Simulation summary

Crystal	Symmetry	System	Functional	Remark	Result
spodumene (LiAlSi2O6)	-	F_O, 8f position, fractional coordinates 0.13, 0.27, 0.7, synthesis conditions most favouring the defect	r²SCAN with HSE06 band edges	-	defect formation energy of the +1 charge state for EF at the valence band edge -3.27 eV; defect formation energy of the 0 charge state for EF at the valence band edge 3.19 eV; defect formation energy of the -1 charge state for EF at the valence band edge 8.62 eV
tetradymite (Bi2Te2S)	R-3m	S on Bi's site, in the growth that favours it most	r²SCAN+rVV10 with HSE06 band edges	further charges may be stable	defect formation energy of the 0 charge state for EF at the valence band edge 1.65 eV; defect formation energy of the -1 charge state for EF at the valence band edge 2.06 eV
Al2CS	I-42d	interstitial S, in the growth that favours it most	r²SCAN with HSE06 band edges	-	defect formation energy of the +1 charge state for EF at the valence band edge 4.17 eV; defect formation energy of the 0 charge state for EF at the valence band edge 5.68 eV; defect formation energy of the -1 charge state for EF at the valence band edge 9.04 eV
La3CuO2S3	Pnma	Mg_Cu, at the chemical potential limit most favorable to the defect	r²SCAN with HSE06 band edges	-	defect formation energy of the +1 charge state for EF at the valence band edge 0.07 eV; defect formation energy of the 0 charge state for EF at the valence band edge 1.87 eV
rock-salt BaO	Fm-3m	C on O's site, in the growth that favours it most	r²SCAN with HSE06 band edges	further charges may be stable	defect formation energy of the -2 charge state for EF at the valence band edge 9.41 eV
Cu2BeSiTe4	I-42m	V_Si, at the chemical potential limit most favorable to the defect	r²SCAN+rVV10 with HSE06 band edges	-	defect formation energy of the +2 charge state for EF at the valence band edge 2.66 eV; defect formation energy of the -4 charge state for EF at the valence band edge 4.82 eV
2H-MoS2	-	Ag_Mo, at the chemical potential limit most favorable to the defect	r²SCAN+rVV10 with HSE06 band edges	-	defect formation energy of the +1 charge state for EF at the valence band edge 4.25 eV; defect formation energy of the 0 charge state for EF at the valence band edge 4.23 eV; defect formation energy of the -1 charge state for EF at the valence band edge 4.86 eV; defect formation energy of the -2 charge state for EF at the valence band edge 5.98 eV; defect formation energy of the -3 charge state for EF at the valence band edge 7.65 eV; defect formation energy of the -4 charge state for EF at the valence band edge 9.69 eV
aragonite-type SrCO3	-	S_O, growth environment most conducive to this defect, lattice site 4c (0.1, 0.25, 0.59)	r²SCAN with HSE06 band edges	further charges may be stable	defect formation energy of the 0 charge state for EF at the valence band edge 1.11 eV
MgZnO2	P3m1	Zn on Mg's site, in the growth that favours it most	r²SCAN with HSE06 band edges	Its formation energy is below zero at every Fermi level, so either the crystal takes up this defect in bulk, or a competing phase that would limit it isn't listed	defect formation energy of the 0 charge state for EF at the valence band edge -0.13 eV
SmBO3	P-1	Eu on Sm's site, site 2i at 0.44 0.22 0.81, in the growth that favours it most	r²SCAN with HSE06 band edges	-	defect formation energy of the +1 charge state for EF at the valence band edge 0.14 eV; defect formation energy of the 0 charge state for EF at the valence band edge 0.03 eV; defect formation energy of the -1 charge state for EF at the valence band edge 3.98 eV; defect formation energy of the -2 charge state for EF at the valence band edge 10.59 eV
chalcopyrite CuAlTe2	-	V_Cu, at the chemical potential limit most favorable to the defect	r²SCAN+rVV10 with HSE06 band edges	-	defect formation energy of the 0 charge state for EF at the valence band edge 0.49 eV; defect formation energy of the -1 charge state for EF at the valence band edge 0.54 eV
sodium magnesium telluride Na14Mg2Te9	P-3	Na_i, at the chemical potential limit most favorable to the defect	r²SCAN+rVV10 with HSE06 band edges	-	defect formation energy of the +1 charge state for EF at the valence band edge -1.89 eV; defect formation energy of the 0 charge state for EF at the valence band edge 1.06 eV
Dy3CuGeSe7	P6_3	Sb_Ge, at the chemical potential limit most favorable to the defect	r²SCAN with HSE06 band edges	-	defect formation energy of the +1 charge state for EF at the valence band edge 0.40 eV; defect formation energy of the 0 charge state for EF at the valence band edge 1.54 eV; defect formation energy of the -1 charge state for EF at the valence band edge 2.88 eV
intermetallic FeGa3	P4_2/mnm	C_Ga, growth environment most conducive to this defect, lattice site 4c (0, 0.5, 0)	r²SCAN with HSE06 band edges	further charges may be stable	defect formation energy of the +1 charge state for EF at the valence band edge 2.09 eV; defect formation energy of the 0 charge state for EF at the valence band edge 3.05 eV
yavapaiite-type BaGe(PO4)2	-	F_O, Wyckoff 4i, x = 0.32, y = 0, z = 0.88, growth conditions giving the defect its lowest formation energy	r²SCAN with HSE06 band edges	-	defect formation energy of the +1 charge state for EF at the valence band edge -2.63 eV; defect formation energy of the 0 charge state for EF at the valence band edge 2.38 eV; defect formation energy of the -1 charge state for EF at the valence band edge 5.93 eV
CaGe2O5	Pbam	V_O, defect at 4f (0, 0.5, 0.29), synthesis conditions under which it forms most readily	r²SCAN with HSE06 band edges	further charges may be stable	defect formation energy of the +2 charge state for EF at the valence band edge -5.00 eV; defect formation energy of the +1 charge state for EF at the valence band edge -1.16 eV; defect formation energy of the 0 charge state for EF at the valence band edge 2.16 eV
kesterite Cu2BeSnSe4	-	V_Be, at the chemical potential limit most favorable to the defect	r²SCAN with HSE06 band edges	further charges may be stable	defect formation energy of the 0 charge state for EF at the valence band edge 1.65 eV; defect formation energy of the -1 charge state for EF at the valence band edge 1.73 eV; defect formation energy of the -2 charge state for EF at the valence band edge 2.14 eV
Ag2BeGeS4	I-4	N_S, at the chemical potential limit most favorable to the defect	r²SCAN with HSE06 band edges	-	defect formation energy of the +1 charge state for EF at the valence band edge 3.51 eV; defect formation energy of the 0 charge state for EF at the valence band edge 2.79 eV; defect formation energy of the -1 charge state for EF at the valence band edge 3.54 eV
strontium gallium niobium oxide Sr2GaNbO6	I4/m	V_O, 4e position (0, 0, 0.25), grown under conditions most conducive to this defect	r²SCAN with HSE06 band edges	further charges may be stable	defect formation energy of the -4 charge state for EF at the valence band edge 21.01 eV
CuGa3As2Te2	P-4m2	C on As's site, in the growth that favours it most	r²SCAN+rVV10 with HSE06 band edges	-	defect formation energy of the 0 charge state for EF at the valence band edge 2.20 eV; defect formation energy of the -1 charge state for EF at the valence band edge 2.23 eV
hexagonal diamond Si	-	In_Si, at the chemical potential limit most favorable to the defect	r²SCAN with HSE06 band edges	-	defect formation energy of the 0 charge state for EF at the valence band edge 1.56 eV; defect formation energy of the -1 charge state for EF at the valence band edge 1.60 eV
TlAgTe	Pnma	Tl on Ag's site, in the growth that favours it most	r²SCAN+rVV10 with HSE06 band edges	further charges may be stable	defect formation energy of the 0 charge state for EF at the valence band edge 0.66 eV
BaTe2O6	Cmcm	Cl_O, growth environment most conducive to this defect, lattice site 4c (0, 0.73, 0.25)	r²SCAN with HSE06 band edges	-	defect formation energy of the -1 charge state for EF at the valence band edge 4.51 eV
CsOH	Pnma	C on O's site, in the growth that favours it most	r²SCAN with HSE06 band edges	further charges may be stable	defect formation energy of the +3 charge state for EF at the valence band edge -3.75 eV; defect formation energy of the +2 charge state for EF at the valence band edge -2.35 eV; defect formation energy of the +1 charge state for EF at the valence band edge 0.84 eV; defect formation energy of the 0 charge state for EF at the valence band edge 4.46 eV; defect formation energy of the -1 charge state for EF at the valence band edge 8.66 eV; defect formation energy of the -2 charge state for EF at the valence band edge 14.11 eV